Simulation summary

Fe5CoRh2 [P4/mmm] by PBEsol → magnetic moment per atom 2.22 μB per atom
La3Ni [Pnma], (010) surface, ending in La over LaNi by r²SCAN → E_surf 0.79 J m-2
monoclinic K3BAs2 [#15], temperature: 100 by r²SCAN → lattice thermal conductivity along [001] at 100 K obtained by solving the BTE with r2SCAN force constants 2.47 W/m·K
tetragonal Sr6Sb3O2 [#139] by r2SCAN+rVV10 → bulk elastic modulus 45 GPa
trigonal InAl5As3P3 [#156], -2.25% uniaxial strain along [11-20] by GLLB-SC → harmonic mean of the directional hole effective masses 0.321 m_e
hexagonal DyV6Sn6 [#191] by r²SCAN → ε2^inter(3 eV) 13, ε2^inter(5 eV) 15
triclinic CeHf3O8 [#2], oxygen monovacancy, site 2i at 0.07 0.98 0.62 by r2SCAN with HSE06 band edges (remark: further charges may be stable) → number of unpaired electrons in the +2 charge state 0.00, number of unpaired electrons in the +1 charge state 1
NiCo2Al3 [P4/mmm] by HSE12s (remark: without LO-TO splitting) → ω_max(Γ) 425 cm⁻¹
monoclinic MnGa2MoO6 [#15] by HSE06 → magnitude of the largest Mn magnetic moment within atomic spheres 4.24 μ_B, magnitude of the largest Mo magnetic moment within atomic spheres 1.08 μ_B
Lu2NS [P63/mmc] by r²SCAN → real part of the dielectric function at 633 nm 7.0, imaginary part of the dielectric function at 633 nm 7.3
KBC [P-6m2] by r²SCAN (remark: doubtful) → harmonic mean of the directional hole effective masses 0.438 m_e
lanthanum oxytelluride (103)/cesium azide (112) by r2SCAN+rVV10 → work of separation per unit area 0.52 J m-2, shortest nearest-neighbour distance across the interface 2.70 Å, interfacial dipole 1.64 eV
Na3MnCr2S6 [C2/m] by r2SCAN shifted to the HSE06 gap → n(0) 2.77, electronic part of the relative permittivity (εel) 7.67, real refractive index (589 nm) 2.92, birefringence in the long-wavelength limit 0.471, optical anisotropy Δn (589 nm) 0.722, optical absorption edge at 1 μm⁻¹ (direct transitions only) 0.93 eV
tetragonal Mn6GeSi [#123] by r²SCAN → volume per atom 12.4 Å3/atom
KAgC2 [P42/mmc] by r²SCAN → median optical transition energy 5.715 eV
KCaCrF6 [P-31c] by r2SCAN+U → Cr local moment 2.41 μ_B
orthorhombic CoNi3Cu3 [#44] by PBEsol → magnetic moment per atom 0.38 μB per atom
monoclinic zirconium dioxide, nitrogen-on-oxygen substitution next to a nitrogen-on-oxygen substitution by HSE06 (remark: N_O–N_O(+6) may not be converged) → metastable transition level ε(5+/6+) measured from the VBM 1.67 eV, metastable transition level ε(5+/6+) measured down from the CBM 3.54 eV
Ti3FeAl3Si2 [P-62m] by r²SCAN → average Bader volume per Ti atom 11.0 Å3, average Bader volume per Fe atom 25.6 Å3, average Bader volume per Al atom 7.6 Å3, average Bader volume per Si atom 25.6 Å3
orthorhombic Sc12FeAl3 [#65] by r²SCAN → average Bader volume per Sc atom 15.8 Å3, average Bader volume per Fe atom 34.9 Å3, average Bader volume per Al atom 36.7 Å3
ZrPtAl2 [Cmcm] by r²SCAN → volume-normalised absorption cross-section of a small spherical particle in water over 400–700 nm 15 μm²/μm³, volume-normalised absorption cross-section of a small spherical particle in water over 700–1350 nm 4.5 μm²/μm³
monoclinic Na3US4 [#13] by r²SCAN → volume per atom 22.8 Å3/atom
Nb8PdGe2Sb4 [I-42m] by r²SCAN → spectral reflectance R(λ) at 450 nm 48 %, spectral reflectance R(λ) at 550 nm 52 %, spectral reflectance R(λ) at 633 nm 55 %, spectral reflectance R(λ) at 650 nm 55 %
Ti4AlSiN2 [P-6m2], neutral N vacancy by r²SCAN → M_tot(with vacancy) − M_tot(pristine) 0.00 μ_B
rhombohedral Sb2As2Te5S [#160] by HSE06 with spin-orbit coupling → HSE06 spin splitting at the conduction band minimum 196 meV, linear spin-splitting coefficient at the conduction band minimum (HSE06) 4.10 eV Å, relative weight of the Rashba component in the HSE06 conduction-band-edge spin texture 100 %, fraction of the CBM spin texture along a single axis (HSE06) 50 %, overall single-axis fraction of the CBM spin texture (HSE06) 50 %, ΔE_valley (VBM, HSE06) 0.000 meV
cubic Sc2GeSe4 [#227], (110) facet by r²SCAN → E_surf 0.48 J m-2
tetragonal MnOF [#92] by r2SCAN+U → first moment of the normalized manganese partial phonon density of states 278 cm⁻¹, first moment of the normalized oxygen partial phonon density of states 434 cm⁻¹, first moment of the normalized fluorine partial phonon density of states 297 cm⁻¹
tetragonal Sr2Ag2MgO2Se2 [#139] by r²SCAN → ΔEf -1.87 eV per atom
La2SnTe [C2/c] by r2SCAN+rVV10 → La 5d contribution to N(EF) in states per eV per La atom 0.15, La 4f contribution to N(EF) in states per eV per La atom 0.037, Sn 5s contribution to N(EF) in states per eV per Sn atom 0.001, Sn 5p contribution to N(EF) in states per eV per Sn atom 0.27, Te 5s contribution to N(EF) in states per eV per Te atom 0.001, Te 5p contribution to N(EF) in states per eV per Te atom 0.041
monoclinic SnSiSe3 [#14] by r2SCAN+rVV10 → electric field gradient Vzz at Sn -12.4 ×10²¹ V/m², asymmetry parameter of the electric field gradient at Sn 0.07, electric field gradient Vzz at Si 1.15 ×10²¹ V/m², asymmetry parameter of the electric field gradient at Si 0.81
orthorhombic calcium selenogallate (CaGa2Se4) [#70], calcium-on-gallium antisite, site 32h at 0.08 0.3 0.25, in the growth that favours it most by r2SCAN with HSE06 band edges (remark: further charges may be stable) → defect formation enthalpy with the Fermi energy at midgap 1.24 eV
tetragonal Zr2CuAg [#99] by r²SCAN → colour parameter L* 80, colour parameter a* 1, b* -5, colour coordinate C* (CIELAB) 5